r2SCAN meta-GGA predicts that BaCaZr2O6 (space group Pmc21) has a unit cell volume of 279.2 Å³ and a number of formula units Z of 2.
rigid-ion Morse (force field) predicts that Gd2S3-type Sc2O3 has a unit cell volume (Z = 4) of 224.8 Å³.
HSE06 hybrid DFT predicts that CdPbSe2 (space group P-4m2) has a unit cell volume of 272.9 Å³ and a number of atoms in the cell of 8.
DFT (PBEsol) gives Au2ZnSiS4 (space group Pmn21) a unit cell volume (16 atoms) of 321.4 Å³.
r2SCAN meta-GGA gives ZnNa2F4 (space group Fd-3m) a unit cell volume (56 atoms) of 725.8 Å³ and a volume per atom of 12.96 Å³.
r2SCAN+rVV10 gives GaCuSr (space group P2_13) a unit cell volume of 278.9 Å³ and a number of formula units Z of 4.
HSE06 hybrid DFT predicts that CdCu2SiS4 (space group P-42m) has a unit cell volume (Z = 1) of 156.6 Å³.
PET-OMat-S (machine-learned potential) gives Al2Pt5La (space group I4/mmm) a unit cell volume (16 atoms) of 270.6 Å³.
DFT (PBEsol) gives NaBa3N (space group P63/mmc) a unit cell volume (10 atoms) of 410.3 Å³.
HSE06 hybrid DFT gives Au2CuPbS4 (space group I-42m) a unit cell volume of 361.1 Å³ and a number of formula units Z of 2.
r2SCAN meta-GGA predicts that InAl2P3 (space group Cc) has a unit cell volume (24 atoms) of 529.0 Å³.
DFT (PBEsol) predicts that Pb5S3Te2 (space group C2/m) has a unit cell volume (20 atoms) of 571.7 Å³.
DFT (PBE) gives TaOSe (space group Pmn2_1) a unit cell volume of 104.1 Å³ and a number of atoms in the cell of 6.
PBE+D3(BJ) predicts that GaIn3Te2S2 (space group P3m1) has a unit cell volume of 233.7 Å³, a number of formula units Z of 1 and a volume per atom of 29.21 Å³.
r2SCAN meta-GGA predicts that CeNi2 (space group Fd-3m) has a unit cell volume (Z = 8) of 361.2 Å³ and a volume per atom of 15.05 Å³.
r2SCAN meta-GGA predicts that Tc2LaNaO6 (space group R32) has a unit cell volume (hexagonal axes) of 358.2 Å³ and a number of atoms in the cell of 30.